Computed values

According to DFT-r2SCAN, CoNiSi4 (P4/mmm) has a magnetic moment of 0.00 μB/formula unit.
According to DFT-PBEsol, YZn2 (Fd-3m) has a total magnetic moment per formula unit of 0.00 μB.
According to DFT-r2SCAN, Li6Si2O7 (P-421m) has a total spin moment per formula unit of 0.00 μB.
At the r2SCAN+rVV10 level, BiAuTe (C2/c) shows a net moment of 0.00 μB/formula unit.
According to DFT-PBEsol, CoFeAl (I4mm) (remark: another spin order may be lower) has a magnetic moment of 3.14 μB per formula unit.
According to DFT-PBE, PtNiCu (P3m1) (remark: another spin order may be lower) has a net magnetic moment of 0.65 μB per formula unit.
At the DFT-r2SCAN level, TiCoBe2 (I4/mmm) shows a magnetic moment per formula unit of 0.00 μB.
At the DFT-PBE level, Ca5Fe17Ge8 (Amm2) (remark: another spin order may be lower) shows a net moment m per formula unit of 32.91 μ_B.